First-principles data

PBEsol run on Co3Ga (Pm-3m) finished: orbital moment of the most magnetic element = 0.084 μB
r2SCAN run on CdHgZn4Se2Te4 (C222, no. 21), superlattice with 2/2 periodicity finished: density = 6.648 g/cm³, mean distance to the nearest neighbour = 2.650 Å, lattice constant a = 4.252 Å, lattice constant b = 7.443 Å, lattice constant c = 39.23 Å, mean distance from Cd to its 4 nearest neighbours = 2.835 Å
r2SCAN+rVV10 run on Im-3m Mo(100) on Im-3m W(100), fit 4 finished: work of separation = 8.61 J/m², shortest distance across = 2.73 Å, contact potential = -0.339 eV
r2SCAN+rVV10 run on I41/amd Sn(101) on C2/m Sc2Si2O7(110) finished: shortest distance across = 2.34 Å, interface dipole = -0.0482 eV
r2SCAN+U+rVV10 run on InVBr3 (Pnma, no. 62) finished: quadrupole coupling size (V) = 0.753 MHz, highest NQR line (V) = 0.149 MHz
r2SCAN run on Ni3AuBi8 (R-3, no. 148) finished: colour CIELAB (L*) = 86, colour CIELAB (a*) = -1, colour CIELAB (b*) = 0.00, colour CIELAB (C*) = 1
r2SCAN+D3(BJ) run on selenium (Se) (R-3m, no. 166), 2 GPa finished: change in volume = -6.312 %
r2SCAN run on La2FeGa6 (Fm-3m, no. 225) finished: shear modulus = 41.5 GPa, Young's modulus = 105 GPa, Poisson ratio = 0.27, density = 6.92 g/cm³, hydrostatic bulk modulus = 76.0 GPa, universal anisotropy index = 0.40
r2SCAN run on calcium azide (Ca(N3)2) (Fddd, no. 70) (remark: without LO-TO splitting) finished: highest zone-center phonon frequency = 2190 cm⁻¹
HSE06 run on BaCaZnSn (F-43m, no. 216) (remark: doubtful: it includes the strain energy of another functional's geometry) finished: formation energy = -0.48 eV per atom
r2SCAN run on monoclinic barium bismuthate (C2/m, no. 12), Ba 3d photoelectron line, reference: barium, in space group 229 finished: binding energy from the valence band top = 779.28 eV, binding energy shift = -1.22 eV, initial state part of the shift = -2.82 eV, screening part of the shift = 1.60 eV
RPA+ on r2SCAN's orbitals run on zincblende zinc telluride, interstitial S diffusion, 2- charge state (remark: this method missed its lab check) finished: migration barrier (in all three dimensions) = 0.94 eV